First-principles data

formula & symmetry & theory & result \\
\hline
Pr2Ge2O7 & P1 & r²SCAN & hole mass 17° off the (010) normal 7.9 m_0; effective hole mass along a direction tilted 18° from the c axis 13 m_0; hole effective mass at 11° from the a axis 26 m_0 \\
LaCuF6 & R-3m & r²SCAN & m$_{h}$* (ab plane) 9.7 m_0; c-axis hole mass m$_{h}$,c 6.2 m_0 \\